Simulation summary

compound	system	theory	remark	result
amorphous Si2N2O	P on Si's site, mean over sites	HSE06	this method missed its lab check in oxides; a learned potential made the glass	vertical defect level above E$_{v}$, charge state 0 to +1 0.94 eV; E$_{C}$ − E$_{t}$, vertical transition 0 → +1 3.75 eV; vertical defect level above E$_{v}$, charge state 0 to -1 4.20 eV; E$_{C}$ − E$_{t}$, vertical transition 0 → -1 0.49 eV; vertical defect level above E$_{v}$, charge state -1 to 0 1.05 eV; E$_{C}$ − E$_{t}$, vertical transition -1 → 0 3.64 eV
amorphous TiO2	Fe on Ti's site, mean over sites	HSE06	this method missed its lab check; a learned potential made the glass	vertical defect level above E$_{v}$, charge state 0 to -1 2.57 eV; E$_{C}$ − E$_{t}$, vertical transition 0 → -1 1.67 eV; vertical defect level above E$_{v}$, charge state -1 to 0 0.07 eV; E$_{C}$ − E$_{t}$, vertical transition -1 → 0 4.18 eV